Simulation summary

| Compound | Space group | Case | Theory | Mean lateral strain ε_lat [%] |
|---|---|---|---|---|
| Pu2O3 | P-3m1 | uniaxial strain ε = +3.6% along [11-20] | DFT (PBEsol) | -1.410 |